{"formula": "Co3PtSe4S4", "sg": "C2/m", "xc": "PBEsol+DMFT", "maximum PM-phase persistent d-shell moment [μB]": 0.128, "largest instantaneous d-electron local moment [μB]": 1.354, "QP mass enhancement": 1.142}
{"formula": "CoZn2Al6", "sg": "P-62m", "xc": "r2SCAN meta-GGA", "Co magnetic moment [μB]": 0.55}